Computed values

compound & space group & theory & remark & result \\
\hline
Os$_{2}$HfAl intermetallic & Fm$\bar{3}$m & r2SCAN & - & cell volume V 246.2 Å³; number of formula units Z 4 \\
InTi4N3 & P63/mmc & r2SCAN & - & cell volume V 189.0 Å³; number of formula units Z 2; volume per atom 11.81 Å³ \\
CsPbF3 & R-3c & r²SCAN+rVV10 & - & cell volume V (hexagonal axes) 654.0 Å³; number of atoms in the cell 30 \\
AuTa$_2$N & P$\bar{3}$m1 & r2SCAN & - & cell volume V (Z = 2) 116.5 Å³ \\
Nb5Ru & C2/m & r2SCAN & - & cell volume V (Z = 2) 205.5 Å³; volume per atom 17.13 Å³ \\
ScPt$_{2}$In intermetallic & Fm$\bar{3}$m & PBEsol & - & cell volume V (Z = 4) 275.7 Å³; volume per atom 17.23 Å³ \\
Cs$_{3}$KH$_{4}$O$_{4}$ & P1 & PBEsol & - & cell volume V (12 atoms) 200.2 Å³ \\
ZnGa6SiN8 & Pm & GFN1-xTB (tight binding) & - & cell volume V (Z = 1) 203.7 Å³; volume per atom 12.73 Å³ \\
K$_{5}$MnZrTaO$_{5}$F$_{6}$ & P4/nmm & r²SCAN+U+rVV10 & - & cell volume V 574.2 Å³; number of formula units Z 2; volume per atom 15.11 Å³ \\
Cs3AgF4 & Immm & r2SCAN & - & cell volume V 388.1 Å³; number of atoms in the cell 16 \\
copper & - & AM05 & - & cell volume V (4 atoms) 44.76 Å³ \\
tungsten molybdenum nitride WMoN$_{2}$ & P$\bar{3}$m1 & LDA & - & cell volume V 156.9 Å³; number of formula units Z 4 \\
paramontroseite vanadium dioxide & Pnma & r2SCAN & - & cell volume V (12 atoms) 126.4 Å³ \\
Cu$_{3}$AsS$_{4}$ & Pm & r2SCAN & - & cell volume V 146.9 Å³; number of formula units Z 1 \\
CdPo & F-43m & HSE06 & - & cell volume V 308.4 Å³; number of atoms in the cell 8 \\
TiNiAs & Pnma & PBEsol & - & cell volume V (12 atoms) 160.3 Å³ \\
IrMn & P4/mmm & PBEsol & doubtful: the run may have ended in a false, metastable or unconverged electronic or spin state & cell volume V 25.34 Å³; number of formula units Z 1 \\
Mn2NiAuSb2 & R3m & PBEsol & - & cell volume V (hexagonal axes, 18 atoms) 338.6 Å³ \\
TaGeSb & P4/nmm & PET-OMat-S (machine-learned potential) & - & cell volume V (6 atoms) 116.9 Å³ \\
potassium sodium copper sulfide KNaCu$_{2}$S$_{2}$ & Imm2 & PBEsol & - & cell volume V 468.9 Å³; number of formula units Z 4 \\
LaFe$_{2}$GeC & Cmcm & r2SCAN & - & cell volume V 319.2 Å³; number of formula units Z 4 \\
sodium trisulfide & Cmc2$_{1}$ & PET-OMat-S (machine-learned potential) & - & cell volume V (20 atoms) 438.9 Å³ \\
HgCd3GeTe6 & P-421m & HSE06 & - & cell volume V 777.9 Å³; number of atoms in the cell 22; volume per atom 35.36 Å³ \\
Al$_{5}$PAs$_{4}$ & R3m & PBEsol & - & cell volume V (hexagonal axes) 672.4 Å³; number of atoms in the cell 30; volume per atom 22.41 Å³ \\
zinc nitride ZnN$_{6}$ & C2 & r2SCAN & - & cell volume V 390.3 Å³; number of atoms in the cell 28; volume per atom 13.94 Å³ \\
CaPbCdO2ICl & Cm & MACE-MPA-0 (machine-learned potential) & - & cell volume V (Z = 2) 339.7 Å³ \\
rhodium molybdenum oxide Rh$_{2}$Mo$_{3}$O$_{12}$ & Pbcn & r2SCAN & - & cell volume V (68 atoms) 1100 Å³ \\
aluminum indium nitride Al$_{5}$InN$_{6}$ & P31m & PBEsol+D3(BJ) & - & cell volume V 131.8 Å³; number of formula units Z 1 \\
rock salt cesium fluoride & - & PBE & - & cell volume V 226.7 Å³; number of atoms in the cell 8; volume per atom 28.33 Å³ \\
ordered PbS$_{0.25}$Se$_{0.25}$Te$_{0.5}$ & Pmmm, No. 47 & PBE & - & cell volume V 258.2 Å³; number of atoms in the cell 8 \\
Ni(OH)F & R3m & r²SCAN+U+rVV10 & - & cell volume V (hexagonal axes, Z = 3) 115.6 Å³ \\
Sb$_{2}$Al$_{5}$P$_{4}$As$_{3}$ & R3m & GFN1-xTB (tight binding) & - & cell volume V (hexagonal axes, Z = 3) 965.5 Å³ \\